Simulation summary

BaSr3Pd (Cmmm); r2SCAN+rVV10; ε″ (interband, 0.5 eV): 53; ε″ (interband, 0.75 eV): 47; ε″ (interband, 1 eV): 29; ε″ (interband, 1.25 eV): 19; ε″ (interband, 1.5 eV): 13; ε″ (interband, 2 eV): 7.7
Sb2As (C2/m, monoclinic); r2SCAN+rVV10; ε″ (interband, 0.5 eV): 72; ε″ (interband, 0.75 eV): 63; ε″ (interband, 1 eV): 61; ε″ (interband, 1.25 eV): 46; ε″ (interband, 1.5 eV): 35; ε″ (interband, 2 eV): 19
Ga4Pd2Mg (P42/mnm, tetragonal); r2SCAN; ε″ (interband, 3 eV): 13; ε″ (interband, 5 eV): 5.7
SrBaSb (F-43m, cubic); r2SCAN+rVV10; ε″ (interband, 3 eV): 9.2; ε″ (interband, 5 eV): 5.7
Rh3LaAs (I4mm, tetragonal); r2SCAN; ε″ (interband, 3 eV): 16; ε″ (interband, 5 eV): 6.7
Ir3Rh3La2B4 (P2/m, monoclinic); r2SCAN; ε″ (interband, 0.5 eV): 26; ε″ (interband, 0.75 eV): 25; ε″ (interband, 1 eV): 22; ε″ (interband, 1.25 eV): 21; ε″ (interband, 1.5 eV): 25; ε″ (interband, 2 eV): 19
Cu2MgBaSi2 (P-3m1, trigonal); r2SCAN; ε″ (interband, 3 eV): 14; ε″ (interband, 5 eV): 7.7
RhIrAl2 (P4/mmm); r2SCAN; ε″ (interband, 0.5 eV): 23; ε″ (interband, 0.75 eV): 26; ε″ (interband, 1 eV): 25; ε″ (interband, 1.25 eV): 23; ε″ (interband, 1.5 eV): 19; ε″ (interband, 2 eV): 14
NiSmB4 (I4/mmm, tetragonal); r2SCAN; ε″ (interband, 0.5 eV): 47; ε″ (interband, 0.75 eV): 38; ε″ (interband, 1 eV): 21; ε″ (interband, 1.25 eV): 23; ε″ (interband, 1.5 eV): 22; ε″ (interband, 2 eV): 16
Sn3ZnAg12 (P4/mmm, tetragonal); r2SCAN; ε″ (interband, 0.5 eV): 81; ε″ (interband, 0.75 eV): 56; ε″ (interband, 1 eV): 36; ε″ (interband, 1.25 eV): 21; ε″ (interband, 1.5 eV): 14; ε″ (interband, 2 eV): 5.8
Pt4Rh4W (I4/mmm, tetragonal); r2SCAN; ε″ (interband, 3 eV): 21; ε″ (interband, 5 eV): 5.6
CrMn3Co4 (I4/mmm); r2SCAN; ε″ (interband, 0.5 eV): 44; ε″ (interband, 0.75 eV): 57; ε″ (interband, 1 eV): 60; ε″ (interband, 1.25 eV): 52; ε″ (interband, 1.5 eV): 43; ε″ (interband, 2 eV): 25